Simulation summary

mBEEF run on Pb2RuCaO6 (P2_1/c, No. 14) (remark: doubtful: it includes the strain energy of another functional's geometry) finished: formation energy from the elements = -1.6 eV per atom
vdW-DF-cx run on Mg3CaO4 (Cmmm, No. 65) finished: formation energy from the elements = -2.9 eV per atom